Task: estimate the DFT (r2SCAN) result for Zn20Ge2Si18AsN39 (P1).
Answer: volume of the conventional unit cell (Z = 1) 847.2 Å³

Q: What does DFT (PBEsol) give for Sr2Li2SSeF2 (P4mm)?
A: The cell volume V (8 atoms) is 142.3 Å³.

Task: estimate the HSE12s result for Pb3Si3Ge2 (Pmm2).
Answer: unit cell volume (8 atoms) 220.4 Å³

Q: What does hybrid DFT (HSE06) give for Na3BiZn2O6 (C2/m)?
A: The unit-cell volume (24 atoms) is 278.9 Å³.